* CdPSe3/tin diselenide heterobilayer: r2SCAN+rVV10 with HSE06 band edges conduction band offset (CdPSe3 relative to SnSe2) 1.18 eV
* tellurium dioxide/platinum dioxide heterobilayer: r2SCAN+rVV10 with HSE06 band edges conduction band offset (TeO2 relative to PtO2) 1.78 eV
* Mo0.25W0.75S2/PtTeS heterobilayer: r2SCAN+rVV10 with HSE06 band edges conduction band offset (Mo0.25W0.75S2 relative to PtTeS) 1.284 eV
* tungsten disulfide/hafnium nitride chloride heterobilayer: r2SCAN+rVV10 with HSE06 band edges conduction band offset (WS2 relative to HfNCl) 0.293 eV
* molybdenum ditelluride/MoSSe heterobilayer: r2SCAN+rVV10 with HSE06 band edges conduction band offset (MoTe2 relative to MoSSe) -0.0649 eV
* indium monoselenide/molybdenum trioxide heterobilayer: r2SCAN+rVV10 with HSE06 band edges (remark: unreliable, as it has next to no gap) conduction band offset (InSe relative to MoO3) 1.68 eV
* SiH/tungsten diselenide heterobilayer: r2SCAN+rVV10 with HSE06 band edges conduction band offset (SiH relative to WSe2) 0.891 eV
* GeS on SnS2: r2SCAN+rVV10 with HSE06 band edges conduction band offset (GeS relative to SnS2) 1.69 eV